Calculated properties

crystal  space group  case  theory  ρ_ph(300 K) from r2SCAN with any SOC correction [μΩ cm]  minimum over directions of the phonon-limited resistivity ρ at 300 K (r2SCAN, with SOC correction if any) [μΩ cm]  resistivity anisotropy ρ_max/ρ_min (r2SCAN, with any spin-orbit correction)  electron λ_mfp (300 K, r2SCAN, any SOC correction applied) [nm]  electron Drude lifetime τ_D at T = 300 K from r2SCAN, with spin–orbit correction if any [fs]  r2SCAN square-wire resistivity ρ (w = 8 nm, T = 300 K, any SOC correction included) [μΩ cm]
Ga₂MoNbHf  Cmmm  spin-orbit: if heavy  the Boltzmann equation for a metal (on r2SCAN's electron-phonon coupling, with PBEsol's spin-orbit correction)  21.05  9.77  5.16  10.1  20.2  16.1